InCl3 (space group R-3c)
functional: r2SCAN+rVV10
magnetic moment per formula unit: 0.00 μB

Ca4Zr3TiO12 (space group P-1)
functional: hybrid DFT (HSE06)
net magnetic moment: 0.00 μB per formula unit

Co2Ni (space group P-3m1)
functional: rSCAN
total magnetic moment per formula unit: 4.25 μB

Ba2BiUS6 (space group C2/m)
functional: r2SCAN+rVV10
total spin moment: 0.00 μB per formula unit

Mg2CuIn (space group Fm-3m)
functional: DFT (r2SCAN)
M_tot per f.u.: 0.00 Bohr magnetons

LiCoGe2O6 (space group C2/c)
functional: r2SCAN+U
magnetic moment per formula unit: 0.00 μB

GeBr (space group P-3m1)
functional: r2SCAN+rVV10
magnetic moment: 0.00 μB per formula unit

MgAuZn2 (space group I4/mmm)
functional: DFT (PBEsol)
net moment: 0.00 μB/formula unit

La5CoSb3 (space group P63/mcm)
functional: DFT (PBE)
total spin moment: 0.02 μB/formula unit

MnCo2Ge (space group Fm-3m)
functional: DFT (LDA)
net magnetic moment: 5.00 μB per formula unit

Sr2HfTiO6 (space group Pc)
functional: DFT (r2SCAN)
total spin moment per formula unit: 0.00 μB

Sr2IrO4 (space group I4/mmm)
functional: DFT (r2SCAN)
total magnetic moment: 0.96 μB per formula unit

Au2Sc3F15 (space group Cmmm)
functional: r2SCAN+rVV10
net magnetic moment: 0.00 μB/formula unit

B9O (space group Cmcm)
functional: DFT (r2SCAN)
total spin moment: 0.00 μB per formula unit

Fe3PtPd2Ni2 (space group Amm2)
functional: DFT (PBEsol)
remark: another spin order may be lower
magnetic moment per formula unit: 10.78 μB

Rb2AuF4 (space group I4/mmm)
functional: DFT (r2SCAN)
net magnetic moment: 1.00 μB per formula unit